Simulation summary

CsK₂Ho(PO₄)₂ (P3̄m1, No. 164)
functional: r²SCAN
mean on-site interatomic force constant (IFC) for Cs: 40 N/m
mean on-site interatomic force constant (IFC) for K: 40 N/m
mean on-site interatomic force constant (IFC) for Ho: 270 N/m
mean on-site interatomic force constant (IFC) for P: 1008 N/m
mean on-site interatomic force constant (IFC) for O: 318 N/m

Al₃AsSe₃ (Cm, No. 8)
functional: r²SCAN+rVV10
mean on-site interatomic force constant (IFC) for Al: 171 N/m
mean on-site interatomic force constant (IFC) for As: 186 N/m
mean on-site interatomic force constant (IFC) for Se: 134 N/m

ordered Ga₀.₅Al₀.₅Sb (P4̄m2, No. 115)
functional: r²SCAN+rVV10
mean on-site interatomic force constant (IFC) for Ga: 126 N/m
mean on-site interatomic force constant (IFC) for Al: 136 N/m
mean on-site interatomic force constant (IFC) for Sb: 151 N/m

Cs2Al2As2O7 (Imm2)
functional: r²SCAN
mean on-site interatomic force constant (IFC) for Cs: 29 N/m
mean on-site interatomic force constant (IFC) for Al: 452 N/m
mean on-site interatomic force constant (IFC) for As: 447 N/m
mean on-site interatomic force constant (IFC) for O: 262 N/m